First-principles data

* BaBiSe3 in P2_12_12_1, no. 19: r2SCAN+rVV10 total spin moment 0.00 μB per formula unit
* HfV2 in I41/amd: r2SCAN total magnetic moment 0.00 μB/formula unit
* K2Bi4O11 in R-3c: r2SCAN total magnetization 0.00 μB per formula unit
* CaAu2Ga2 in I4/mmm, no. 139: r2SCAN total magnetization 0.00 μB per formula unit
* Zn3GaO4 in I-42m: r2SCAN total magnetic moment per formula unit 0.00 μB
* WN2 in P6_3/mmc, no. 194: r2SCAN total spin moment per formula unit 0.00 μB
* YAg2ScO4 in Pbcm, no. 57: r2SCAN magnetic moment per formula unit 0.00 μB
* RbAgS in Cmcm: r2SCAN total spin moment per formula unit 0.00 μB
* MgCoO2 in P3m1: PBE (remark: not the ground state) total spin moment 3.00 μB/formula unit
* V3NiO in Cmcm, no. 63: r2SCAN total spin moment per formula unit 0.00 μB
* half-Heusler MnNiSb in F-43m, no. 216: r2SCAN magnetic moment per formula unit 4.06 μB
* TiCO3 in P-1, no. 2: r2SCAN+U+rVV10 total spin moment per formula unit 0.00 μB
* Sc4TeS5 in C2/m, no. 12: r2SCAN magnetic moment 0.00 μB/formula unit
* LuFe2Si2 in I4/mmm, no. 139: r2SCAN total spin moment 4.94 μB/formula unit
* MoAg7 in I4/mmm, no. 139: HISS (remark: not the ground state) magnetic moment 0.00 μB/formula unit
* Cu2NCl in P3m1, no. 156: MS2 (remark: another spin order may be lower) magnetic moment per formula unit 0.76 μB
* orthorhombic YCrO3: PBE0 (remark: not the ground state) total magnetic moment per formula unit 3.0 μB
* Sc3Ag3VTe8 in R-3m, no. 166: LDA (remark: another spin order may be lower) magnetic moment 1.59 μB/formula unit
* NpO(SO4) in C2/c: r2SCAN+U net magnetic moment 0.00 μB per formula unit
* VMo2P in P4_2/mmc, no. 131: r2SCAN net moment 0.00 μB/formula unit
* Na3HgF6 in R3: r2SCAN total spin moment 1.0 μB per formula unit
* TiGa3Si2 in P6_322, no. 182: r2SCAN net magnetic moment 0.00 μB/formula unit
* Fe3PdB2 in Fmm2, no. 42: PBEsol total magnetization per formula unit 6.27 Bohr magnetons
* MnFe2As3 in P63/mcm: PBE total spin moment 0.00 μB/formula unit
* ErNi4In in F-43m: PBEsol (remark: doubtful; other calculations of this phase find no net moment) magnetic moment 2.94 μB/formula unit
* TbIrSe3 in Pnma: r2SCAN+rVV10 (remark: 4f moments left out) magnetic moment 0.00 μB/formula unit
* K3SbO4 in P2/c, no. 13: r2SCAN+rVV10 net moment 0.00 μB/formula unit
* TiS2I2 in C2/m, no. 12: r2SCAN+rVV10 magnetic moment 0.00 μB per formula unit
* Nb6W5Fe in Immm: r2SCAN total magnetic moment per formula unit 0.00 μB
* Ir2MoO7 in P2_1/c, no. 14: r2SCAN+rVV10 total magnetic moment per formula unit 0.00 μB
* Cs2PoSeS in Imm2, no. 44: r2SCAN net moment 0.00 μB/formula unit
* ThNi2Be2C in I4/mmm, no. 139: r2SCAN total magnetic moment 0.00 μB per formula unit